Computed values

titanium iridium tin sulfide (Ti2Ir2SnS) (space group I-42d) by r2SCAN → shear elastic modulus 59 GPa, Young's modulus (Y) 157 GPa